We ran r2SCAN+rVV10 shifted to the HSE06 gap on Te6O11Br2 (Cmcm) and found that its E$_{onset}$ (direct absorption, α = 1/μm) is 3.90 eV, its calculated blueshift of the absorption onset from the bandgap is 0.23 eV, its E$_{onset}$ (direct absorption, α = 10/μm) is 4.06 eV, its absorption coefficient at 589 nm from direct transitions is 0.00 per μm and its ideal solar cell efficiency η (thickness L = 0.5 μm, direct absorption) is 0.1 %. We ran r2SCAN+rVV10 shifted to the HSE06 gap on KTlZnCl$_{4}$ (P2$_{1}$/m) and found that its E$_{onset}$ (direct absorption, α = 1/μm) is 5.52 eV, its calculated blueshift of the absorption onset from the bandgap is 0.17 eV, its E$_{onset}$ (direct absorption, α = 10/μm) is 5.75 eV, its absorption coefficient at 589 nm from direct transitions is 0.00 per μm and its ideal solar cell efficiency η (thickness L = 0.5 μm, direct absorption) is 0.0 %.